First-principles data

## AcGe₂MnOs (space group I4̄m2)
r2SCAN results
site-resolved magnetic moment (Ac): -0.08 Bohr magnetons
site-resolved magnetic moment (Mn): 3.34 Bohr magnetons
site-resolved magnetic moment (Os): -0.18 Bohr magnetons
site-resolved magnetic moment (Ge): -0.06 Bohr magnetons

## In₆O₁₂Pu (space group R3̄)
r²SCAN+U results
site-resolved magnetic moment (Pu): 2.15 Bohr magnetons

## EuGeRh₂Si (space group I4mm)
r2SCAN results
site-resolved magnetic moment (Eu): 6.74 Bohr magnetons

## CoNi2Cu (space group P4/mmm)
r2SCAN results
site-resolved magnetic moment (Co): 2.03 Bohr magnetons
site-resolved magnetic moment (Ni): 0.67 Bohr magnetons

## GaMn₂Ti₅ (space group I4/mmm)
r2SCAN results
site-resolved magnetic moment (Mn): -0.79 Bohr magnetons
site-resolved magnetic moment (Ga): -0.06 Bohr magnetons

## C15 TaCo2 (space group Fd-3m)
r2SCAN results
site-resolved magnetic moment (Ta): 0.23 Bohr magnetons
site-resolved magnetic moment (Co): 1.52 Bohr magnetons

## CrCu₃O₁₆P₄ (space group Pm)
r²SCAN+U results
site-resolved magnetic moment (Cr): 1.89 Bohr magnetons

## BaCl₈Fe₂K (space group P1̄)
r²SCAN+U+rVV10 results
site-resolved magnetic moment (Fe): 3.74 Bohr magnetons

## Ni₂PdPt₉ (space group P4/mmm)
r2SCAN results
site-resolved magnetic moment (Ni): 1.19 Bohr magnetons
site-resolved magnetic moment (Pd): 0.12 Bohr magnetons

## Mn₃Pd₁₂Pt (space group P4/mmm)
r2SCAN results
site-resolved magnetic moment (Pt): 0.26 Bohr magnetons

## FeY₃Zn (space group C2/m)
r2SCAN results
site-resolved magnetic moment (Fe): 2.50 Bohr magnetons

## MnNpO₆Pa (space group C2/c)
r²SCAN+U results
site-resolved magnetic moment (Mn): 4.24 Bohr magnetons
site-resolved magnetic moment (Pa): 0.04 Bohr magnetons
site-resolved magnetic moment (Np): 1.82 Bohr magnetons

## Cs₂Cr(SO₄)₂·6H₂O (space group P2₁/c)
r²SCAN+U results
site-resolved magnetic moment (Cr): 3.19 Bohr magnetons

## Eu₄FNa₅O₁₆Si₄ (space group I4̄)
r2SCAN results
site-resolved magnetic moment (Eu): 5.95 Bohr magnetons

## CuO₂₄P₆Sn₂Ti₃ (space group P1)
r²SCAN+U results
site-resolved magnetic moment (Cu): 0.78 Bohr magnetons

## EuFe₄P₁₂ (space group Im3̄)
r2SCAN results
site-resolved magnetic moment (Eu): 6.61 Bohr magnetons
site-resolved magnetic moment (Fe): -0.41 Bohr magnetons